First-principles data

Calculations on PbSnMgTe3 in No. 12 (C2 ordered phase, 57% dissimilar pairs) with HSE06 (remark: doubtful: a label or description may not fit the structure that was computed) yield a lattice constant a of 7.682 Å, a lattice constant b of 13.29 Å, a lattice constant c of 7.706 Å and a β of the conventional cell of 109.2 °.